According to DFT (r2SCAN), Nb2Ru2SbAs (Pm) has an average Nb Bader charge of 1.29 e, an average Ru Bader charge of -0.94 e, an average Sb Bader charge of -0.15 e and an average As Bader charge of -0.55 e. At the DFT (r2SCAN) level, Zr$_{2}$RhAl$_{3}$ (P6$_{3}$/mmc, no. 194) shows a net magnetic moment μ of 0.35 μB per atom. According to PET-OMAD-S (machine-learned potential), SrLaAu$_{2}$P$_{2}$ (P$\bar{3}$m1, no. 164) has a lowest ω$_{opt}$(Γ) (< 0 if imaginary) of 63.35 1/cm. According to PBEsol+DMFT, MoCrIr$_{6}$ (P4/mmm, no. 123) (-4.5% uniaxial strain along [100]) has a max. long-lived d moment (PM state) of 1.586 μ_B, a largest instantaneous d-shell moment m$_{inst}$ of 2.495 μ_B and a quasiparticle mass enhancement of 1.987. According to r2SCAN+rVV10, MnPtSe4 (P2/m) has a C$_{11}$ of 18.1 GPa, a C$_{12}$ of 23.8 GPa, a C$_{13}$ of 22.9 GPa, a C$_{22}$ of 135 GPa, a C$_{23}$ of 36.1 GPa and a C$_{33}$ of 128 GPa. According to rVV10, alpha-CaB$_{4}$O$_{7}$ has a ΔH$_{f}$ of -2.73 eV atom⁻¹. In the lab, it shows a formation enthalpy of -798.8 kcal/mol (single crystal, 298 K). At the r2SCAN+rVV10 shifted to the HSE06 gap level, Ba3NBr3 (C2/m) shows a calculated offset of the absorption onset above the band gap of 0.44 eV, a threshold energy for direct absorption of 10 per micrometer of 3.60 eV, a direct absorption coefficient at 589 nm of 0.00 per μm and a maximum theoretical PV efficiency for a 0.5-micrometer-thick absorber (direct absorption only) of 5.1 %. According to DFT (r2SCAN), Ca3Au4Ge2 (C2/m) has a shear modulus G of 28.6 GPa, a Young's modulus E of 75.5 GPa, a Poisson's ratio of 0.32, a theoretical density of 8.92 g/cc, a modulus of hydrostatic compression of 63.6 GPa and an elastic anisotropy index Aᵁ of 0.52. At the r2SCAN+rVV10 with HSE06 band edges level, a sulfur self-interstitial in SiS$_{2}$ (P2$_{1}$/c, no. 14) (in the growth that favours it most) shows a ΔE$_{f}$(q = +2) with the Fermi energy at the VBM of 0.39 eV, a ΔE$_{f}$(q = +1) with the Fermi energy at the VBM of 0.17 eV, a ΔE$_{f}$(q = 0) with the Fermi energy at the VBM of 0.96 eV and a ΔE$_{f}$(q = -2) with the Fermi energy at the VBM of 7.82 eV. At the DFT-PBEsol level, TaVAl$_{6}$ (Cmmm, no. 65) shows an atomic volume of 15.1 A^3/atom. At the DFT (r2SCAN) level, Li$_{13}$Cr$_{3}$Mn$_{2}$Si$_{10}$HF$_{10}$ (P4mm, no. 99) shows a ΔH$_{f}$ of -1.73 eV atom⁻¹. According to r2SCAN+rVV10 shifted to the HSE06 gap, CrSe$_{3}$ (P2$_{1}$/m, no. 11) has a calculated offset of the absorption onset above the band gap of 0.80 eV, a threshold energy for direct absorption of 10 per micrometer of 1.24 eV, a direct absorption coefficient at 589 nm of 17 per μm and a maximum theoretical PV efficiency for a 0.5-micrometer-thick absorber (direct absorption only) of 4.0 %.